Compound	Symmetry	Theory	Result
orthorhombic LaCu2In	Pmma	r²SCAN	La 5d contribution to N(E_F) in states per eV per La atom 1.25; La 4f contribution to N(E_F) in states per eV per La atom 0.096; Cu 3d contribution to N(E_F) in states per eV per Cu atom 0.16; In 5s contribution to N(E_F) in states per eV per In atom 0.059; In 5p contribution to N(E_F) in states per eV per In atom 0.76
rhombohedral Mn2Sb3	R-3c	r²SCAN	Mn 3d contribution to N(E_F) in states per eV per Mn atom 0.40; Sb 5s contribution to N(E_F) in states per eV per Sb atom 0.030; Sb 5p contribution to N(E_F) in states per eV per Sb atom 0.36
monoclinic LaMnC2	Cc	r²SCAN	La 5d contribution to N(E_F) in states per eV per La atom 0.49; La 4f contribution to N(E_F) in states per eV per La atom 0.063; Mn 3d contribution to N(E_F) in states per eV per Mn atom 0.41; C 2p contribution to N(E_F) in states per eV per C atom 0.13
cubic HfGe	Fm-3m	r²SCAN	Hf 5d contribution to N(E_F) in states per eV per Hf atom 0.20; Ge 4s contribution to N(E_F) in states per eV per Ge atom 0.002; Ge 4p contribution to N(E_F) in states per eV per Ge atom 0.20
tetragonal Ni4PdAl5	P4/mmm	r²SCAN	Ni 3d contribution to N(E_F) in states per eV per Ni atom 0.46; Pd 4d contribution to N(E_F) in states per eV per Pd atom 0.22; Al 3p contribution to N(E_F) in states per eV per Al atom 0.25
monoclinic Fr2Cu3CoF12	C2/m	r²SCAN+U	Cu 3d contribution to N(E_F) in states per eV per Cu atom 0.25; Co 3d contribution to N(E_F) in states per eV per Co atom 0.003; F 2p contribution to N(E_F) in states per eV per F atom 0.029
Zr5NbFe4	P4/mmm	r²SCAN	Zr 4d contribution to N(E_F) in states per eV per Zr atom 0.46; Nb 4d contribution to N(E_F) in states per eV per Nb atom 0.99; Fe 3d contribution to N(E_F) in states per eV per Fe atom 0.53
WSe2	C2/m	r²SCAN+rVV10	W 5d contribution to N(E_F) in states per eV per W atom 0.19; Se 4p contribution to N(E_F) in states per eV per Se atom 0.086
monoclinic V2Fe3Pt4	C2/m	r²SCAN	V 3d contribution to N(E_F) in states per eV per V atom 0.78; Fe 3d contribution to N(E_F) in states per eV per Fe atom 0.42; Pt 5d contribution to N(E_F) in states per eV per Pt atom 0.22
tetragonal La2YSi2	P4/mbm	r²SCAN	La 5d contribution to N(E_F) in states per eV per La atom 0.74; La 4f contribution to N(E_F) in states per eV per La atom 0.061; Y 4d contribution to N(E_F) in states per eV per Y atom 0.93; Si 3p contribution to N(E_F) in states per eV per Si atom 0.17
orthorhombic Sc3CuZn	Cmcm	r²SCAN	Sc 3d contribution to N(E_F) in states per eV per Sc atom 0.77; Cu 3d contribution to N(E_F) in states per eV per Cu atom 0.11; Zn 3d contribution to N(E_F) in states per eV per Zn atom 0.011
Fe2ZrGe	Fm-3m	r²SCAN	Fe 3d contribution to N(E_F) in states per eV per Fe atom 1.12; Zr 4d contribution to N(E_F) in states per eV per Zr atom 0.23; Ge 4s contribution to N(E_F) in states per eV per Ge atom 0.012; Ge 4p contribution to N(E_F) in states per eV per Ge atom 0.11
Zr6ZnIn5	Cmmm	r²SCAN	Zr 4d contribution to N(E_F) in states per eV per Zr atom 1.03; Zn 3d contribution to N(E_F) in states per eV per Zn atom 0.016; In 5s contribution to N(E_F) in states per eV per In atom 0.017; In 5p contribution to N(E_F) in states per eV per In atom 0.23
monoclinic NaNp2F8	C2/m	r²SCAN+U	Np 6d contribution to N(E_F) in states per eV per Np atom 0.070; Np 5f contribution to N(E_F) in states per eV per Np atom 4.01; F 2p contribution to N(E_F) in states per eV per F atom 0.059
rhombohedral AgSn3Se6	R3	r²SCAN+rVV10	Ag 4d contribution to N(E_F) in states per eV per Ag atom 0.11; Sn 5s contribution to N(E_F) in states per eV per Sn atom 0.42; Sn 5p contribution to N(E_F) in states per eV per Sn atom 0.12; Se 4p contribution to N(E_F) in states per eV per Se atom 0.60
RuPd2Al3	P4/mmm	r²SCAN	Ru 4d contribution to N(E_F) in states per eV per Ru atom 0.31; Pd 4d contribution to N(E_F) in states per eV per Pd atom 0.18; Al 3p contribution to N(E_F) in states per eV per Al atom 0.21
Ca2PdSb2	C2/m	r²SCAN+rVV10	Ca 3d contribution to N(E_F) in states per eV per Ca atom 0.34; Pd 4d contribution to N(E_F) in states per eV per Pd atom 0.27; Sb 5s contribution to N(E_F) in states per eV per Sb atom 0.040; Sb 5p contribution to N(E_F) in states per eV per Sb atom 0.65
monoclinic Ca3Ir2Ga4	C2/m	r²SCAN	Ca 3d contribution to N(E_F) in states per eV per Ca atom 0.31; Ir 5d contribution to N(E_F) in states per eV per Ir atom 0.36; Ga 4s contribution to N(E_F) in states per eV per Ga atom 0.031; Ga 4p contribution to N(E_F) in states per eV per Ga atom 0.34
tetragonal MgWPt6	P4/mmm	r²SCAN	W 5d contribution to N(E_F) in states per eV per W atom 1.37; Pt 5d contribution to N(E_F) in states per eV per Pt atom 0.41
hexagonal Pt2InSb	P-6m2	r²SCAN	Pt 5d contribution to N(E_F) in states per eV per Pt atom 0.25; In 5s contribution to N(E_F) in states per eV per In atom 0.060; In 5p contribution to N(E_F) in states per eV per In atom 0.23; Sb 5s contribution to N(E_F) in states per eV per Sb atom 0.062; Sb 5p contribution to N(E_F) in states per eV per Sb atom 0.48
tetragonal YTaFe	P4/nmm	r²SCAN	Y 4d contribution to N(E_F) in states per eV per Y atom 0.83; Ta 5d contribution to N(E_F) in states per eV per Ta atom 0.61; Fe 3d contribution to N(E_F) in states per eV per Fe atom 0.34
tetragonal LaAgAuGe2	I-4m2	r²SCAN	La 5d contribution to N(E_F) in states per eV per La atom 0.40; La 4f contribution to N(E_F) in states per eV per La atom 0.092; Ag 4d contribution to N(E_F) in states per eV per Ag atom 0.059; Au 5d contribution to N(E_F) in states per eV per Au atom 0.075; Ge 4s contribution to N(E_F) in states per eV per Ge atom 0.029; Ge 4p contribution to N(E_F) in states per eV per Ge atom 0.25
monoclinic LaAg3Au	P2_1/m	r²SCAN	La 5d contribution to N(E_F) in states per eV per La atom 1.24; La 4f contribution to N(E_F) in states per eV per La atom 0.13; Ag 4d contribution to N(E_F) in states per eV per Ag atom 0.046; Au 5d contribution to N(E_F) in states per eV per Au atom 0.061
monoclinic Mg2Pd3P2	C2/m	r²SCAN	Pd 4d contribution to N(E_F) in states per eV per Pd atom 0.25; P 3p contribution to N(E_F) in states per eV per P atom 0.53